DFT results

monoclinic KSb2 in C2/m by r²SCAN + spin-orbit coupling (remark: The undoped crystal's own electrons and holes change the coefficient by 10 μV/K or more up to 10¹⁹ per cm³ at 600 K and up to 10²⁰ at 900 K, and the second set's often at heavier doping and lower temperature too. Those values, of which some even have their sign reversed, hang on the gap, and on giving electrons and holes the same relaxation time. r2SCAN usually makes a gap too narrow. HSE06 gives these bands a gap of 0.64 eV) → undoped conductivity over relaxation time (300 K) 0.00066 ×10¹⁸ per Ω m s, undoped conductivity over relaxation time (600 K) 0.13 ×10¹⁸ per Ω m s, undoped conductivity over relaxation time (900 K) 0.94 ×10¹⁸ per Ω m s
monoclinic ZnGeAsP in Cc by HSE06 + spin-orbit coupling → undoped conductivity over relaxation time (900 K) 0.00051 ×10¹⁸ per Ω m s
monoclinic Y3PO3 in C2/m by r²SCAN + spin-orbit coupling → undoped conductivity over relaxation time (900 K) 0.00085 ×10¹⁸ per Ω m s
HgCd3Te4 in I-42m by HSE06 + spin-orbit coupling → undoped conductivity over relaxation time (a, 600 K) 0.00070 ×10¹⁸ per Ω m s, undoped conductivity over relaxation time (a, 900 K) 0.021 ×10¹⁸ per Ω m s, undoped conductivity over relaxation time (c, 600 K) 0.00069 ×10¹⁸ per Ω m s, undoped conductivity over relaxation time (c, 900 K) 0.020 ×10¹⁸ per Ω m s
rhombohedral InSiTe in R-3m by r²SCAN + spin-orbit coupling (remark: The undoped crystal's own electrons and holes change the coefficient by 10 μV/K or more up to 10¹⁸ per cm³ at 600 K and up to 10¹⁹ at 900 K, and the second set's often at heavier doping and lower temperature too. Those values, of which some even have their sign reversed, hang on the gap, and on giving electrons and holes the same relaxation time. r2SCAN usually makes a gap too narrow. HSE06 gives these bands a gap of 0.78 eV) → undoped conductivity over relaxation time (300 K) 9.1e-05 ×10¹⁸ per Ω m s, undoped conductivity over relaxation time (600 K) 0.036 ×10¹⁸ per Ω m s, undoped conductivity over relaxation time (900 K) 0.36 ×10¹⁸ per Ω m s
Al2GeO in I-42d by r²SCAN + spin-orbit coupling (remark: The undoped crystal's own electrons and holes change the coefficient by 10 μV/K or more up to 10²⁰ per cm³ at 300 K, up to 10²¹ at 600 K and up to 10²¹ at 900 K, and the second set's often at heavier doping and lower temperature too. Those values hang on the overlap, and on giving electrons and holes the same relaxation time. r2SCAN can close a real gap. HSE06 gives these bands no gap) → undoped conductivity over relaxation time (300 K) 39 ×10¹⁸ per Ω m s, undoped conductivity over relaxation time (600 K) 42 ×10¹⁸ per Ω m s, undoped conductivity over relaxation time (900 K) 45 ×10¹⁸ per Ω m s
SbTeI in C2/m by HSE06 + spin-orbit coupling → undoped conductivity over relaxation time (best conducting, 600 K) 0.00044 ×10¹⁸ per Ω m s, undoped conductivity over relaxation time (best conducting, 900 K) 0.023 ×10¹⁸ per Ω m s, undoped conductivity over relaxation time (second, 600 K) 0.00030 ×10¹⁸ per Ω m s, undoped conductivity over relaxation time (second, 900 K) 0.014 ×10¹⁸ per Ω m s, undoped conductivity over relaxation time (third, 600 K) 0.00012 ×10¹⁸ per Ω m s, undoped conductivity over relaxation time (third, 900 K) 0.0068 ×10¹⁸ per Ω m s
monoclinic PdSb2S4 in P21/c by r²SCAN + spin-orbit coupling (remark: The undoped crystal's own electrons and holes change the coefficient by 10 μV/K or more up to 10¹⁹ per cm³ at 900 K, and the second set's often at heavier doping and lower temperature too. Those values hang on the gap, and on giving electrons and holes the same relaxation time. r2SCAN usually makes a gap too narrow. HSE06 gives these bands a gap of 1.40 eV) → undoped conductivity over relaxation time (best conducting, 600 K) 0.0043 ×10¹⁸ per Ω m s, undoped conductivity over relaxation time (best conducting, 900 K) 0.10 ×10¹⁸ per Ω m s, undoped conductivity over relaxation time (second, 600 K) 0.0039 ×10¹⁸ per Ω m s, undoped conductivity over relaxation time (second, 900 K) 0.090 ×10¹⁸ per Ω m s, undoped conductivity over relaxation time (third, 600 K) 0.0022 ×10¹⁸ per Ω m s, undoped conductivity over relaxation time (third, 900 K) 0.055 ×10¹⁸ per Ω m s
tetragonal Li5Pt2H9 in I4/mcm by r²SCAN + spin-orbit coupling (remark: The undoped crystal's own electrons and holes change the coefficient by 10 μV/K or more up to 10¹⁹ per cm³ at 300 K, up to 10²⁰ at 600 K and up to 10²⁰ at 900 K, and the second set's often at heavier doping and lower temperature too. Those values, of which some even have their sign reversed, hang on the gap, and on giving electrons and holes the same relaxation time. r2SCAN usually makes a gap too narrow. HSE06 gives these bands a gap of 0.78 eV) → undoped conductivity over relaxation time (a, 300 K) 0.053 ×10¹⁸ per Ω m s, undoped conductivity over relaxation time (a, 600 K) 0.69 ×10¹⁸ per Ω m s, undoped conductivity over relaxation time (a, 900 K) 2.0 ×10¹⁸ per Ω m s, undoped conductivity over relaxation time (c, 300 K) 0.11 ×10¹⁸ per Ω m s, undoped conductivity over relaxation time (c, 600 K) 1.3 ×10¹⁸ per Ω m s, undoped conductivity over relaxation time (c, 900 K) 3.7 ×10¹⁸ per Ω m s
triclinic Sr2Sn(Se4)(OH)6·6H2O in P-1 by r²SCAN + spin-orbit coupling (remark: The undoped crystal's own electrons and holes change the coefficient by 10 μV/K or more up to 10¹⁸ per cm³ at 600 K and up to 10¹⁹ at 900 K, and the second set's often at heavier doping and lower temperature too. Those values, of which some even have their sign reversed, hang on the gap, and on giving electrons and holes the same relaxation time. r2SCAN usually makes a gap too narrow. HSE06 gives these bands a gap of 1.45 eV) → undoped conductivity over relaxation time (600 K) 0.0052 ×10¹⁸ per Ω m s, undoped conductivity over relaxation time (900 K) 0.11 ×10¹⁸ per Ω m s
tetragonal AgBiOS in P4/nmm by r²SCAN + spin-orbit coupling (remark: The undoped crystal's own electrons and holes change the coefficient by 10 μV/K or more up to 10¹⁸ per cm³ at 600 K and up to 10¹⁹ at 900 K, and the second set's often at heavier doping and lower temperature too. Those values, of which some even have their sign reversed, hang on the gap, and on giving electrons and holes the same relaxation time. r2SCAN usually makes a gap too narrow. HSE06 gives these bands a gap of 1.12 eV) → undoped conductivity over relaxation time (a, 600 K) 0.011 ×10¹⁸ per Ω m s, undoped conductivity over relaxation time (a, 900 K) 0.19 ×10¹⁸ per Ω m s, undoped conductivity over relaxation time (c, 600 K) 0.0050 ×10¹⁸ per Ω m s, undoped conductivity over relaxation time (c, 900 K) 0.070 ×10¹⁸ per Ω m s
rhombohedral HfS2 in R-3m by r²SCAN + spin-orbit coupling (remark: The undoped crystal's own electrons and holes change the coefficient by 10 μV/K or more up to 10¹⁸ per cm³ at 900 K, and the second set's often at heavier doping and lower temperature too. Those values hang on the gap, and on giving electrons and holes the same relaxation time. r2SCAN usually makes a gap too narrow. HSE06 gives these bands a gap of 1.75 eV) → undoped conductivity over relaxation time (a, 600 K) 7.9e-05 ×10¹⁸ per Ω m s, undoped conductivity over relaxation time (a, 900 K) 0.0087 ×10¹⁸ per Ω m s, undoped conductivity over relaxation time (c, 600 K) 7.6e-05 ×10¹⁸ per Ω m s, undoped conductivity over relaxation time (c, 900 K) 0.0072 ×10¹⁸ per Ω m s